A sheet of Fe2SSe (P4mm) (2 layers) was studied in rev-vdW-DF2 (remark: doubtful), where its cleaving energy equals 0.40 J m-2.
Within r²SCAN, ScRhH4 (Cmcm) is found to have a calculated density of 5.13 g/cc, a formation energy ΔE$_{cp}$ relative to the most competing phases of 58 meV per atom, an atomisation energy per atom of 3.60 eV/atom and a Fermi-level density of states of 0.23 per eV per atom.
Al$_2$ZnCo$_3$ (P$\bar{3}$m1) was studied in r²SCAN, where its calculated density equals 7.26 g/cc, its formation energy ΔE$_{cp}$ relative to the most competing phases equals 56 meV per atom, its atomisation energy per atom equals 4.12 eV/atom and its Fermi-level density of states equals 0.26 per eV per atom.
lanthanum tantalum oxynitride perovskite (Imma) was studied in a calculation of effective masses (r2SCAN on HSE06's structure, without spin-orbit coupling), where its energy separation between the VBM and the opposite-spin valence band edge equals 0.00 eV and its r2SCAN mean effective mass m* of the heavier carrier type equals 1.41 m0.